DFT results

Formula; Symmetry; Method; Cell volume V [Å³]; Number of atoms in the cell
tetragonal La2Pt2In; P4/mbm, #127; PBEsol; 238.8; 10